First-principles data

r2SCAN+rVV10 predicts that monoclinic Au₂(Se₂O₅)(SeO₃)₂ (space group C2/c, no. 15) has a total magnetic moment per atom of 0.0 μB per atom. r2SCAN+rVV10 gives tetragonal Be₄As₂Te (space group I4̄m2, no. 119) a total magnetic moment per atom of 0.0 μB per atom. r2SCAN+rVV10 predicts that orthorhombic CaMgGe (space group Pnma, no. 62) has a total magnetic moment per atom of 0.0 μB per atom. r2SCAN+U predicts that orthorhombic K₃Cr₄F₁₂ (space group Pmm2, no. 25) has a total magnetic moment per atom of 0.8 μB per atom. DFT (LDA) predicts that orthorhombic Cs₂K₄Au₃S₂ (space group Immm, no. 71) has a total magnetic moment per atom of 0.0 μB per atom. DFT (r2SCAN) predicts that CrV2O6 (space group P42/mnm) has a total magnetic moment per atom of 0.4 μB per atom. DFT (r2SCAN) gives tetragonal Ti₂GeO₆ (space group P4₂/mnm, no. 136) a total magnetic moment per atom of 0.0 μB per atom. DFT (r2SCAN) predicts that Cs2Sr2(CO3)3 (space group I213) has a total magnetic moment per atom of 0.0 μB per atom. DFT (r2SCAN) predicts that cubic Tb₃AlSi₃O₁₂ (space group Ia3̄, no. 206) (remark: 4f moments left out) has a total magnetic moment per atom of 0.0 μB per atom. r2SCAN+rVV10 predicts that monoclinic Tl(BF₄)F₂ (space group P2₁, no. 4) has a total magnetic moment per atom of 0.0 μB per atom. DFT (r2SCAN) predicts that cubic ordered RbGa₀.₅Al₀.₅F₃ (space group Fm3̄m, no. 225) has a total magnetic moment per atom of 0.0 μB per atom. r2SCAN+rVV10 gives K4Zn4BiP3 (space group Cm) a total magnetic moment per atom of 0.0 μB per atom.